Calculated properties

Crystal & Symmetry & System & Theory & Remark & Result \\
\hline
YTaPt2Sn2 & Pmn21 & - & HSE06 & - & computed bandgap energy 1.07 eV \\
Ba2YbReO6 & Fm-3m & (111)-oriented surface, outermost layer Yb, subsurface BaO3 and, on the other side, outermost layer BaO3, subsurface Re & r²SCAN & - & mean specific surface energy 1.25 J m⁻²; average isotropic surface stress (positive = tensile) 1.2 N/m \\
Na2In2As3 & C2/m & - & r²SCAN+rVV10 & - & average QTAIM atomic volume of Na 9.8 Å^3; average QTAIM atomic volume of In 23.2 Å^3; average QTAIM atomic volume of As 35.3 Å^3 \\
ScSiSe3 & Cmc21 & - & r²SCAN+rVV10 & - & mean atomic volume 23.2 Å3/atom \\
Ga0.8125Al0.1875As/Ge interface on a (110) Ge substrate & - & - & HSE06 + spin-orbit coupling & - & VBM of Ga0.8125Al0.1875As relative to Ge -0.720 eV; computed band gap of Ga0.8125Al0.1875As 1.54 eV; computed band gap of Ge 0.716 eV \\
ScFeIr & Imma & - & r²SCAN & - & bare plasma frequency ωpl 4.05 eV; rms band velocity at the Fermi level 4.28 ×10⁵ m/s; interconnect figure of merit ρλ 13.5 ×10⁻¹⁶ Ω m²; smallest intraband plasma frequency 3.91 eV; plasma frequency along the direction where it is highest 4.28 eV; ρλ product along the best axis 11.3 ×10⁻¹⁶ Ω m² \\
BaCuScSe3 & Cmcm & (011)-oriented surface, outermost layer Cu, subsurface 2 Se & r²SCAN & - & computed Eg,surf 0.61 eV \\
ErCrCoSi2 & Cmme & - & PBEsol+DMFT at 600 K with a fixed double counting & 4f levels left out & percentage of magnetic-ion-derived states at the poorer edge of the DMFT gap Eg, reported as 0 if Eg is zero or set by a wide band 0.00 % \\
La10Sn3Te3 & P-62m & - & r²SCAN & - & TC 162 K; magnetic transition temperature (MFA) 363 K; Curie–Weiss temperature 363 K; spin-wave bandwidth 383 meV \\
ZrSnPtS6 & P3m1 & (0001) biaxial strain, ε = -0.5% & ωB97X & - & computed direct band gap 6.590 eV \\
Cu2CdGeSeS3 & Cm & - & HSE06 & - & mean atomic volume 20.9 Å3/atom \\
Lu6RuO12 & R-3 & - & r²SCAN & - & (ρλ)_max (worst transport axis) 53.8 ×10⁻¹⁶ Ω m²; spin polarisation of the current 100 % \\
HfZrO4 & Pc & silicon–scandium complex (Si_Hf–Sc_Hf), ordered arrangement of the alloy atoms & HSE06 & some electrons of Sc_Hf–Si_Hf(-2) may be the host's own & pair binding energy (Sc_Hf′ + Si_Hf′ ⇌ (Sc_Hf–Si_Hf)′′, energy cost of separating the pair) 0.05 eV \\
Ta4WMo & P4/mmm & - & r²SCAN & - & ρ(300 K) 13.0 uOhm cm \\
C7H8Br2Pd & Pnma & - & r²SCAN+rVV10 & - & energy offset between the first and second valence bands 0.00 eV \\
HfTiS4 & C2/m & electrons & r²SCAN + spin-orbit coupling & The undoped crystal's own electrons and holes change the coefficient by 10 μV/K or more up to 10¹⁹ per cm³ at 600 K and up to 10²⁰ at 900 K, and the second set's often at heavier doping and lower temperature too. Those values, of which some even have their sign reversed, hang on the gap, and on giving electrons and holes the same relaxation time. r2SCAN usually makes a gap too narrow. HSE06 gives these bands a gap of 1.09 eV & maximum power factor per unit relaxation time (PF/τ) at room temperature 19 ×10¹⁰ W/(m K² s); maximum power factor per unit relaxation time (PF/τ) at 600 K 51 ×10¹⁰ W/(m K² s); maximum power factor per unit relaxation time (PF/τ) at 900 K 77 ×10¹⁰ W/(m K² s) \\
Sr3Mg9Ag2 & Immm & - & r²SCAN & - & mean atomic volume 27.7 Å3/atom \\
TaNb5C6 & P-3m1 & S substituting for C (site 3 of 3), 1 in 24 & r²SCAN & - & density of states within about 0.4 eV of the Fermi energy 0.305 states/eV per atom \\
CsCaPmCl6 & P-31c & - & r²SCAN+rVV10 & 4f levels left out & distance to the convex hull 66 meV per atom; mass density 2.74 g cm⁻³ \\
AcScTeO6 & P312 & - & PBEsol+D3(BJ) & - & wavenumber of the lowest-lying optical phonon at the Brillouin zone centre (negative if imaginary) 82.45 cm-1; orientationally averaged electronic relative permittivity εr,∞ 3.964; directionally averaged long-wavelength refractive index 1.991; birefringence n∥ − n⊥ relative to the optic axis -0.114 \\
C6H6AlIO2 & P-1 & - & r²SCAN & doubtful: it includes the strain energy of another functional's geometry & formation energy from the elements -0.46 eV atom⁻¹ \\
ScP3O9 & Cc & - & r²SCAN & - & electron Fröhlich coupling constant 7.31; mean longitudinal optical phonon energy 86 meV \\
Ni2MnGeO6 & R3 & - & r²SCAN+U & - & G-modulus 117 GPa; Young's modulus (Y) 297 GPa; Poisson's ratio σ 0.27; mass density 6.01 g cm⁻³; bulk modulus B 218 GPa; universal anisotropy index A^U 0.08 \\
IrTaO4 & I41md & 193Ir Mössbauer spectrum & r²SCAN & - & δIS (Ir, rel. to Ir metal) -2.15 mm/s \\